First-principles data

Au2NiIn (I4/mmm) was studied in r2SCAN, where its cell volume V equals 131.6 Å³ and its number of atoms in the cell equals 8.
CaLiGe (P63/mmc) was studied in r2SCAN (remark: doubtful), where its cell volume V equals 129.0 Å³ and its number of atoms in the cell equals 6.
Within r2SCAN+D3(BJ), barium calcium vanadium oxide (Ba2CaV2O8) (R-3m, rhombohedral) is found to have a cell volume V (hexagonal axes, 39 atoms) of 579.4 Å³.
Within r2SCAN+rVV10, C12H14BrCuN2 (P-1) is found to have a cell volume V (Z = 2) of 584.4 Å³.
Cr2NiIn (C2/m) was studied in r2SCAN, where its cell volume V (Z = 32) equals 1924 Å³.
CaNiGa2 intermetallic (Cmcm, orthorhombic) was studied in r2SCAN, where its cell volume V equals 287.4 Å³ and its number of formula units Z equals 4.
vanadium iron cobalt boride (VFeCo4B8) (C2/m, monoclinic) was studied in r2SCAN, where its cell volume V (Z = 2) equals 214.7 Å³.
sodium silver hydride (NaAgH2) (I-42d, tetragonal) was studied in r2SCAN, where its cell volume V (Z = 4) equals 209.3 Å³.
Within r2SCAN+U, lanthanum iron rhodium oxide (La2FeRhO6) (R-3, rhombohedral) is found to have a cell volume V (hexagonal axes) of 367.8 Å³, a number of formula units Z of 3 and a volume per atom of 12.26 Å³.
Within r2SCAN, calcium niobium selenide (CaNb2Se4) (Pbcn, orthorhombic) is found to have a cell volume V (28 atoms) of 636.2 Å³.
Within PET-OMat-S (machine-learned potential), CaF2 (Fm-3m) is found to have a cell volume V (12 atoms) of 167.9 Å³.
Within PBEsol, GeSi3Zr4 (P2/m, monoclinic) is found to have a cell volume V of 144.3 Å³ and a number of formula units Z of 1.
magnesium mercury sulfide (Mg3HgS4) (Pmn2_1, orthorhombic) was studied in r2SCAN, where its cell volume V (16 atoms) equals 375.4 Å³.
Within r2SCAN, alpha-Al11La3 is found to have a cell volume V (28 atoms) of 586.6 Å³.
TaWAu8 intermetallic (Cmmm, orthorhombic) was studied in EAM (force field), where its cell volume V (Z = 2) equals 347.0 Å³.
Within r2SCAN, MoNi14Rh (Amm2) is found to have a cell volume V (32 atoms) of 355.8 Å³ and a volume per atom of 11.12 Å³.
LiLuSTe (P3m1, trigonal) was studied in MACE-MPA-0 (machine-learned potential), where its cell volume V (Z = 1) equals 104.4 Å³.
NbSeSi (P4/nmm, tetragonal) was studied in r2SCAN+rVV10, where its cell volume V (6 atoms) equals 110.7 Å³.
Within PET-OMat-S (machine-learned potential), CsCl-type ruthenium monosilicide is found to have a cell volume V of 25.31 Å³ and a number of formula units Z of 1.
dititanium nitride (Ti2N) (R-3m, rhombohedral) was studied in r2SCAN, where its cell volume V (hexagonal axes, 9 atoms) equals 112.2 Å³.
Within SevenNet-l3i5 (machine-learned potential), Pt3Ni intermetallic (R-3m, rhombohedral) is found to have a cell volume V (hexagonal axes) of 174.1 Å³, a number of formula units Z of 3 and a volume per atom of 14.51 Å³.
carbon disulfide (CS2) (P4_2/mnm, tetragonal) was studied in rVV10, where its cell volume V equals 154.7 Å³ and its number of atoms in the cell equals 6.
Sr2Ir intermetallic (Fm-3m, cubic) was studied in r2SCAN, where its cell volume V (12 atoms) equals 377.1 Å³.
Within revPBE+D3, sodium ditungstate (Na2W2O7) (Cmce, orthorhombic) (remark: D3 may have made this false) is found to have a cell volume V (88 atoms) of 1294 Å³.
La3Y2Co2 (C2/m) was studied in r2SCAN, where its cell volume V (Z = 2) equals 394.0 Å³ and its volume per atom equals 28.14 Å³.
Within PBE+D3, In3P2Sb (P3m1, trigonal) is found to have a cell volume V (6 atoms) of 172.4 Å³.
Within SevenNet-l3i5 (machine-learned potential), ZrTiO4 (Pc) is found to have a cell volume V of 135.9 Å³, a number of atoms in the cell of 12 and a volume per atom of 11.32 Å³.
Within optB88-vdW, Ge4SSr2Te5 (C2/m, monoclinic) is found to have a cell volume V of 724.9 Å³ and a number of formula units Z of 2.
magnesium beryllium boride (Mg4BeB7) (P-6m2, hexagonal) was studied in r2SCAN, where its cell volume V (12 atoms) equals 120.0 Å³.
scrutinyite-type tin dioxide was studied in r2SCAN, where its cell volume V (Z = 4) equals 142.3 Å³.
Within PBE, hafnium cobalt silicide (Hf3Co2Si3) (Cmcm, orthorhombic) is found to have a cell volume V (Z = 4) of 486.4 Å³.
magnesium mercury oxide (MgHgO2) (R-3m, rhombohedral) was studied in B3LYP, where its cell volume V (hexagonal axes, 12 atoms) equals 166.2 Å³.